Calculated properties

| formula | space group | case | theory | result |
|---|---|---|---|---|
| Be3Ga8GeSi2B2As16 | P-4 | - | DFT-r2SCAN | mass per unit volume 4.99 g/cm^3; cohesive energy of the solid 3.60 eV atom⁻¹ |
| CsSb2F7 | C2/c | (100) surface, ending in half a plane of Cs over F | DFT-r2SCAN | surface formation energy 0.27 J/m² |
| Ga₂LaRh | Cmmm | - | DFT-r2SCAN | atomic volume 20.8 A^3/atom |
| Ce8TaS17 | C2/m | - | DFT-r2SCAN | atomic volume 23.3 A^3/atom |